DFT results

According to HSE06+BSE, VNbO5 (P4/nmm) has a lowest direct exciton binding energy of 0.747 eV.

At the G0W0+BSE level, body-centered cubic Ar shows a lowest direct exciton binding energy of 2.550 eV, a first bright exciton energy EX of 10.97 eV and a n at 589 nm including e–h interaction of 1.307. Experiment gives Ar (fcc, Fm-3m) an exciton binding energy of 2.36 eV (Wannier series Rydberg, fitted for n >= 2). Experiment gives Ar (solid, Fm-3m) a refractive index of 1.29 (20 K).

According to HSE06+BSE, cubic F6K2PbZn (Fm-3m) has a lowest direct exciton binding energy of 1.239 eV, a first bright exciton energy EX of 4.919 eV and a n at 589 nm including e–h interaction of 1.698.

At the HSE06+BSE level, rhombohedral CH6BF4N3 (R3m) (at p = 2 GPa) shows a lowest direct exciton binding energy of 1.902 eV, a first bright exciton energy EX of 5.546 eV and a n at 589 nm including e–h interaction of 1.580.

According to HSE06+BSE, orthorhombic AlCl2GaO2 (Pmm2) has a lowest direct exciton binding energy of 0.949 eV and a n at 589 nm including e–h interaction of 1.900.

At the G0W0+BSE level, C2H6N10O2 (P-1) (at 3 GPa) shows a lowest direct exciton binding energy of 1.355 eV, a first bright exciton energy EX of 4.997 eV and a n at 589 nm including e–h interaction of 1.831.

At the HSE06+BSE level, Kr (P63/mmc) shows a lowest direct exciton binding energy of 2.060 eV, a first bright exciton energy EX of 6.581 eV and a n at 589 nm including e–h interaction of 1.442. Experiment gives Kr (solid, Fm-3m) an exciton binding energy of 1.53 eV (depends on the exciton model applied) and a refractive index of 1.367 (at 589 nm, 67 K).